According to GGA-PBEsol, Cu2GeTe3 [Imm2] (+2% biaxial strain in (010), no Poisson relaxation) has a lowest optical-branch frequency at the BZ center (negative for an imaginary mode) of 49.52 cm⁻¹.